Sc5Tl3 (space group P63/mcm) / PBEsol, from the Fermi surface / mean intraband plasma frequency: 1.58 eV
NiPZr (space group P6$_3$/mmc) / r2SCAN, from the Fermi surface / mean intraband plasma frequency: 4.06 eV
PbZr$_3$ (space group Pm-3m) / r2SCAN, from the Fermi surface / mean intraband plasma frequency: 4.00 eV
BC$_2$Sc$_2$ (space group I4/mmm) / r2SCAN+rVV10, from the Fermi surface / mean intraband plasma frequency: 3.94 eV
Sc2Fe2Ge2C (space group C2/m) / r2SCAN, from the Fermi surface / mean intraband plasma frequency: 2.52 eV
CaTl3F (space group P4/nmm) / r2SCAN+rVV10, from the Fermi surface / mean intraband plasma frequency: 4.56 eV
BaHf4Se8 (space group R-3m) / r2SCAN, from the Fermi surface / mean intraband plasma frequency: 2.80 eV
Na3Br (space group P4/nmm) / r2SCAN+rVV10, from the Fermi surface / mean intraband plasma frequency: 3.53 eV
N$_3$Sn$_2$Zr$_5$ (space group R-3m) / r2SCAN+rVV10, from the Fermi surface / mean intraband plasma frequency: 4.22 eV
Nb3Co2Rh4B6 (space group P1) / r2SCAN, from the Fermi surface / mean intraband plasma frequency: 1.65 eV
BTa$_2$ (space group I4/mcm) / r2SCAN, from the Fermi surface / mean intraband plasma frequency: 4.60 eV
Cs2K4Au3S2 (space group Immm) / a sum over the Fermi surface (r2SCAN on LDA's structure, without spin-orbit coupling) / mean intraband plasma frequency: 2.59 eV / lowest plasma frequency ω$_p$ along any direction: 0.22 eV / largest principal value of the plasma frequency tensor: 3.32 eV / root-mean-square band velocity at E$_F$: 8.84 10⁵ m/s / resistivity–MFP product: 69.4 10⁻¹⁶ Ω m² / resistivity × electron MFP, best axis: 44.8 10⁻¹⁶ Ω m²